DFT results

Task: estimate the r2SCAN result for Yb3SiO (Pnma).
Answer: unit cell volume (Z = 4) 401.0 Å³

Q: What does PBEsol give for DyOCl (P4/nmm)?
A: The unit cell volume (6 atoms) is 98.26 Å³ and the volume per atom is 16.38 Å³.

Q: What does SOGGA give for Sr4Bi2S (I4/mmm)?
A: The unit cell volume is 511.6 Å³, the number of atoms in the cell is 14 and the volume per atom is 36.54 Å³.

Q: What does SevenNet-l3i5 (machine-learned potential) give for Sn4SiGe3 (P3m1)?
A: The unit cell volume is 230.3 Å³ and the number of formula units Z is 1.